r²SCAN gives Y2PtCu (space group Pmc21, No. 26) a stiffness coefficient c11 of 131 GPa, a stiffness coefficient c12 of 81.7 GPa, a stiffness coefficient c13 of 74.1 GPa, a stiffness coefficient c22 of 129 GPa, a stiffness coefficient c23 of 68.5 GPa and a stiffness coefficient c33 of 120 GPa.

r²SCAN gives BaSr2Ti2O7 (space group I4/mmm, No. 139) a stiffness coefficient c11 of 275 GPa, a stiffness coefficient c12 of 83.3 GPa, a stiffness coefficient c13 of 93.0 GPa, a stiffness coefficient c33 of 262 GPa, a stiffness coefficient c44 of 83.4 GPa and a stiffness coefficient c66 of 105 GPa.

r²SCAN gives MnGeO (space group P1) a stiffness coefficient c45 of -1.3 GPa, a stiffness coefficient c46 of 0.5 GPa and a stiffness coefficient c56 of 13.4 GPa.

r²SCAN gives Y5CuIn4 (space group P4/mmm, No. 123) a stiffness coefficient c11 of 86.7 GPa, a stiffness coefficient c12 of 49.2 GPa, a stiffness coefficient c13 of 55.1 GPa, a stiffness coefficient c33 of 87.5 GPa, a stiffness coefficient c44 of 48.0 GPa and a stiffness coefficient c66 of 43.4 GPa.

r2SCAN+rVV10 predicts that CsAl(NH2)4 (space group P4/n, No. 85) has a stiffness coefficient c16 of 4.3 GPa.

r²SCAN predicts that SrMn3P2 (space group C2/m) has a stiffness coefficient c11 of 122 GPa, a stiffness coefficient c12 of 33.2 GPa, a stiffness coefficient c13 of 23.5 GPa, a stiffness coefficient c22 of 113 GPa, a stiffness coefficient c23 of 34.5 GPa and a stiffness coefficient c33 of 87.0 GPa.

r2SCAN+rVV10 predicts that Ba3BiP (space group Pnma) has a stiffness coefficient c11 of 51.7 GPa, a stiffness coefficient c12 of 19.1 GPa, a stiffness coefficient c13 of 24.4 GPa, a stiffness coefficient c22 of 43.9 GPa, a stiffness coefficient c23 of 21.4 GPa and a stiffness coefficient c33 of 35.1 GPa.

r²SCAN predicts that Sr2PdRhN2 (space group Pmmm, No. 47) has a stiffness coefficient c44 of 35.9 GPa, a stiffness coefficient c55 of 31.1 GPa and a stiffness coefficient c66 of 25.3 GPa.

r²SCAN predicts that TaNbPd4 (space group Pmmm, No. 47) has a stiffness coefficient c11 of 292 GPa, a stiffness coefficient c12 of 212 GPa, a stiffness coefficient c13 of 118 GPa, a stiffness coefficient c22 of 291 GPa, a stiffness coefficient c23 of 186 GPa and a stiffness coefficient c33 of 356 GPa.

r²SCAN predicts that TiCu5Zn4 (space group P4/mmm, No. 123) has a stiffness coefficient c11 of 161 GPa, a stiffness coefficient c12 of 114 GPa, a stiffness coefficient c13 of 132 GPa, a stiffness coefficient c33 of 143 GPa, a stiffness coefficient c44 of 101 GPa and a stiffness coefficient c66 of 83.0 GPa.

r²SCAN gives BaAl2P2 (space group P21/m, No. 11) a stiffness coefficient c46 of 0.6 GPa.

r2SCAN+rVV10 and r2SCAN gives Ba2MgSb2 (space group Cmc21, No. 36) a stiffness coefficient c11 of 67.8 GPa, a stiffness coefficient c12 of 21.7 GPa, a stiffness coefficient c13 of 23.5 GPa, a stiffness coefficient c22 of 51.6 GPa, a stiffness coefficient c23 of 23.4 GPa and a stiffness coefficient c33 of 41.5 GPa.

r²SCAN gives PtGa3 (space group Cmcm) a stiffness coefficient c44 of 43.9 GPa, a stiffness coefficient c55 of 73.8 GPa and a stiffness coefficient c66 of 21.9 GPa.

r2SCAN+rVV10 predicts that Na3ErCl6 (space group P21/c, No. 14) has a stiffness coefficient c44 of 11.6 GPa, a stiffness coefficient c55 of 9.4 GPa, a stiffness coefficient c66 of 16.0 GPa, a stiffness coefficient c15 of -1.2 GPa, a stiffness coefficient c25 of -0.1 GPa and a stiffness coefficient c35 of 3.8 GPa.

r²SCAN gives Fe2Co5 (space group C2/m, No. 12) a stiffness coefficient c46 of 1.8 GPa.

r²SCAN gives β-sodium hydrogen sulfate a stiffness coefficient c44 of 21.1 GPa, a stiffness coefficient c55 of 17.2 GPa, a stiffness coefficient c66 of 22.4 GPa, a stiffness coefficient c15 of 1.6 GPa, a stiffness coefficient c25 of 1.4 GPa and a stiffness coefficient c35 of 0.5 GPa.

r2SCAN+rVV10 predicts that C12H14N4O4Zn (space group C2/c) has a stiffness coefficient c44 of 4.1 GPa, a stiffness coefficient c55 of 6.5 GPa, a stiffness coefficient c66 of 4.0 GPa, a stiffness coefficient c15 of -1.3 GPa, a stiffness coefficient c25 of 0.1 GPa and a stiffness coefficient c35 of -1.1 GPa.

r²SCAN gives lithium indium diphosphate (space group P21, No. 4) a stiffness coefficient c46 of -9.4 GPa.

r2SCAN+U predicts that AgMgCo2F8 (space group Amm2) has a stiffness coefficient c44 of 14.0 GPa, a stiffness coefficient c55 of 4.6 GPa and a stiffness coefficient c66 of 24.4 GPa.

r²SCAN gives BaIrO4 (space group P-1, No. 2) a stiffness coefficient c11 of 78.5 GPa, a stiffness coefficient c12 of 46.6 GPa, a stiffness coefficient c13 of 54.8 GPa, a stiffness coefficient c22 of 189 GPa, a stiffness coefficient c23 of 51.0 GPa and a stiffness coefficient c33 of 87.1 GPa.

r²SCAN predicts that NH4Zn4(NH3)(PO4)3 (space group P-1, No. 2) has a stiffness coefficient c24 of -0.7 GPa, a stiffness coefficient c25 of 3.5 GPa, a stiffness coefficient c26 of 1.9 GPa, a stiffness coefficient c34 of -6.5 GPa, a stiffness coefficient c35 of -1.6 GPa and a stiffness coefficient c36 of -1.7 GPa.

r²SCAN gives Y2CoNiGe4 (space group Amm2, No. 38) a stiffness coefficient c11 of 167 GPa, a stiffness coefficient c12 of 71.3 GPa, a stiffness coefficient c13 of 109 GPa, a stiffness coefficient c22 of 163 GPa, a stiffness coefficient c23 of 76.3 GPa and a stiffness coefficient c33 of 182 GPa.

r²SCAN predicts that Ca2Ga2SiO6(OH)2 (space group I-42m, No. 121) has a stiffness coefficient c11 of 152 GPa, a stiffness coefficient c12 of 63.5 GPa, a stiffness coefficient c13 of 71.4 GPa, a stiffness coefficient c33 of 147 GPa, a stiffness coefficient c44 of 47.8 GPa and a stiffness coefficient c66 of 41.4 GPa.

r²SCAN predicts that VMoN2 (space group P63/mmc, No. 194) has a stiffness coefficient c11 of 539 GPa, a stiffness coefficient c12 of 147 GPa, a stiffness coefficient c13 of 153 GPa, a stiffness coefficient c33 of 713 GPa and a stiffness coefficient c44 of 222 GPa.